Calculated properties

With r²SCAN+DMFT at 600 K with a fixed double counting, we obtain for Co6Rh4Pd9Sn [P4/mmm] (double counting: fixed, bands: r2scan, kelvin: 600) a magnetic-ion PDOS normalized to the total DOS at the poorer DMFT gap edge (0 when the gap is absent or determined by a wide band) of 0.00 %.